- Cr2(SO4)3 (#148): LDA (remark: in its own antiferromagnetic order) net magnetic moment 0.0 μB per atom
- chalcopyrite MgSiAs2, O atom occupying an As lattice site (O_As): r2SCAN with HSE06 band edges zero phonon line (hole capture at charge -1) 1.08 eV, relaxation energy (hole capture at charge -1) 0.58 eV, mean phonon energy (hole capture at charge -1) 25 meV, lower bound on the Huang Rhys factor (hole capture at charge -1) 23.6, classical barrier to nonradiative capture (hole capture at charge -1) 0.11 eV, emission peak if radiative (hole capture at charge -1) 0.50 eV
- CsBr2Cl6 (C2/c): r2SCAN+rVV10 theoretical band gap 0.6 eV
- lanthanum bismuth sulfide La6BiS4 (#63): r2SCAN+rVV10 volume 28 Å³ per atom
- Pd6FeAl2 (Fmmm): r²SCAN net magnetic moment 0.4 μB per atom
- Ca2P2S6 (#14): r²SCAN electron Frohlich coupling 2.93, electron polaron binding 94 meV, electron polaron mass 3.4 m_e, mean longitudinal polar phonon 31 meV
- AlGaAs2(001) (P-4m2) [zincblende (100)] on a NdN(100) (Fm-3m) substrate: r2SCAN+rVV10 shortest distance across 1.95 Å, interface dipole 2.12 eV
- NiCN2 (#166): LMBJ theoretical band gap 3.2 eV